[the study of a defect in HSE06 (in r²SCAN+rVV10's lattice)] ordered InTe0.5Se0.5 (P-6m2), missing indium atom (v_In): defect acceptor ionization energy EA − EV calculated with HSE06 = 0.24 eV, deepest defect level from the nearest band edge (HSE06) = 0.24 eV
[the study of a defect in HSE06 (with r²SCAN+rVV10's lattice and size correction)] BiGaS3 (Pm), missing sulfur atom (v_S): defect acceptor ionization energy EA − EV calculated with HSE06 = 1.72 eV, HSE06 energy separation between the deepest anion vacancy level and the nearer band edge = 1.05 eV
[the study of a defect in HSE06 (with r²SCAN's lattice and size correction)] Sm3Si6N11 (P4bm), phosphorus dopant on a silicon site (P_Si) (remark: 4f levels left out): defect acceptor ionization energy EA − EV calculated with HSE06 = 3.47 eV, deepest defect level from the nearest band edge (HSE06) = 0.77 eV, EC − ED of the dopant (HSE06) = 0.77 eV